Formula; Space group; Functional; Crystallographic density D_x [g/cm3]; Cohesive energy (E_coh) [eV atom⁻¹]; Total density of states (TDOS) at E_F [per eV per atom]
AlZnNbSi; P4/nmm; DFT (r2SCAN); 5.90; 4.36; 0.273